Formula & Symmetry & Case & Functional & Result \\
\hline
ZrTiIr & Pnma & - & r²SCAN & plasma energy 2.84 eV; root-mean-square Fermi velocity 2.77 ×10⁵ m/s; ρ0λ product 20.7 ×10⁻¹⁶ Ω m²; ωp,min 2.74 eV; maximum Drude plasma frequency 2.96 eV; ρ × λ (best axis) 19.3 ×10⁻¹⁶ Ω m² \\
BaCaRh2N2 & P-4m2 & - & r²SCAN & B0 108 GPa \\
Mg2CuZn & Cmcm & - & r²SCAN & nearest-neighbour Cu–Zn distance 2.45 Å; nearest-neighbour Mg–Zn distance 2.71 Å \\
BeGa2O4 (110) & I-4 & - & r²SCAN & surface IP 7.23 eV \\
BaSr3Ca4Sn4 & Pm & - & GGA-PBEsol & enthalpy of formation -0.72 eV per atom \\
Sc6AsP5 & C2/m & - & r²SCAN & bulk resistivity times mean free path along the axis where the product is largest 50.8 ×10⁻¹⁶ Ω m² \\
Cu6Al5 & Cmmm & - & r²SCAN & color coordinate L* 86; CIE a* -3; CIELAB b* (+ yellow, − blue) -1; CIELAB chroma C* 3 \\
AgAl5S8 & F-43m & - & HSE & calculated smallest valence-to-conduction band separation at the same k-point 2.43 eV; calculated SOC-corrected band gap 2.40 eV \\
cobalt phosphoselenide & P2_13 & using the RhPSe cell parameters & HSE & lowest optical phonon frequency at Γ (imaginary shown as negative) 150.8 1/cm \\
CoNiSi & Pnma & - & r²SCAN & volume 10.5 Å^3/atom \\
Hf3Ni3Ge2Si & P-62m & +3.6% biaxial strain in the (10-10) plane & GGA-PBEsol & N(E) within ~0.2 eV of EF 0.504 states/eV per atom; strain-induced change in total energy 29.27 meV atom⁻¹; mean in-plane stress (negative in compression) 8.608 GPa \\
C7H16N2O4S & P-1 & - & r²SCAN + SOC & valence-band spin splitting 0.00 meV; spin-splitting coefficient αVB 0.00 eV Å; CB spin splitting 0.00 meV; spin-splitting coefficient α for conduction electrons 0.00 eV Å \\